Simulation summary

Crystal & Symmetry & Method & Dissociative adsorption barrier of gas-phase N$_{2}$ (MLIP, on MLIP-relaxed structures) [eV] & ΔE‡(N$_{2}$* dissociation, MLIP//MLIP) [eV] \\
\hline
La$_{2}$Ir$_{2}$Ga(0 1 0) & No. 64 & PET-MAD (on structures that it relaxed, not DFT) & 0.49 & 1.40 \\